DFT results

crystal  space group  method  remark  result
PuAl3  Pm-3m  r²SCAN  -  unit cell volume 76.45 Å³; number of formula units Z 1
defect stannite ZnIn2Se4  -  PET-OMat-S (machine-learned potential)  -  volume of the conventional unit cell 399.7 Å³; number of atoms in the cell 14
SrFe2F6  P-31m  PET-OMat-S (machine-learned potential)  doubtful: it relaxed to a cell whose proportions differ from the given one's by over 8%  unit-cell volume (9 atoms) 137.8 Å³; volume per atom 15.32 Å³
Hf3Ru3BP2  P-62m  GGA-PBEsol  -  cell volume (Z = 1) 126.3 Å³
SnGeSi4  P3m1  DFT-LDA  -  cell volume V (6 atoms) 131.6 Å³; volume per atom 21.93 Å³
Ta2MoN3  P63/mmc  GGA-PBE  -  unit-cell volume (12 atoms) 127.9 Å³
HgZnSTe  P3m1  revPBE  -  cell volume V 236.3 Å³; number of atoms in the cell 8
HfTiV2O8  P1  GGA-PBEsol  -  volume of the unit cell 123.9 Å³; number of formula units Z 1; volume per atom 10.32 Å³